Calculated properties

With r2SCAN+rVV10, we obtain for La2BrCl2 (C2/m, monoclinic) a unit cell volume (Z = 4) of 627.0 Å³.
Calculations on CaN2 (I4/mmm, tetragonal) with DFT-PBE yield a unit cell volume of 78.29 Å³, a number of atoms in the cell of 6 and a volume per atom of 13.05 Å³.
Calculations on Pb3Si13 (R3m) with DFT-r2SCAN yield a unit cell volume (hexagonal axes) of 1116 Å³, a number of atoms in the cell of 48 and a volume per atom of 23.25 Å³.
With DFT-PBEsol, we obtain for Hf2N2O (I4/mmm, tetragonal) a unit cell volume of 170.1 Å³ and a number of formula units Z of 2.
With DFT (LDA), we obtain for IrWS (Pmn2_1, orthorhombic) a unit cell volume of 101.5 Å³ and a number of atoms in the cell of 6.
Calculations on HfZr2Ir2In3 (Amm2, orthorhombic) with DFT-r2SCAN yield a unit cell volume of 320.2 Å³, a number of formula units Z of 2 and a volume per atom of 20.01 Å³.
Calculations on HfZr3Pb2As2 (P3m1, trigonal) with DFT-HSE06 yield a unit cell volume of 179.9 Å³ and a number of formula units Z of 1.
Calculations on V2SnO6 (C2/c, monoclinic) with DFT-r2SCAN yield a unit cell volume of 407.6 Å³, a number of formula units Z of 4 and a volume per atom of 11.32 Å³.
With r2SCAN+U+rVV10, we obtain for Y2BiNiO6 (P1, triclinic) a unit cell volume of 812.4 Å³ and a number of atoms in the cell of 60.
With DFT-PBEsol, we obtain for epsilon-FeSi-type NiSi a unit cell volume of 89.19 Å³ and a number of formula units Z of 4.
Calculations on Ge2STe (Cm) with DFT-r2SCAN yield a unit cell volume of 396.3 Å³ and a number of formula units Z of 4.
With DFT-PBEsol, we obtain for Ir3Pb2Al (P4/mmm) a unit cell volume (6 atoms) of 101.9 Å³.
With DFT-r2SCAN, we obtain for NiCoS2 (R-3m, rhombohedral) a unit cell volume (hexagonal axes, 12 atoms) of 184.7 Å³.
With DFT-r2SCAN, we obtain for Ti4FeCoRh4Sn4 (P-42m, tetragonal) a unit cell volume of 235.5 Å³ and a number of atoms in the cell of 14.
With MACE-MPA-0 (machine-learned potential), we obtain for Sc2BiSb (P6_3/mmc, hexagonal) a unit cell volume of 212.2 Å³ and a number of atoms in the cell of 8.
Calculations on Mg4Mo2O9 (C2/c, monoclinic) with DFT-HSE06 yield a unit cell volume (Z = 4) of 635.4 Å³.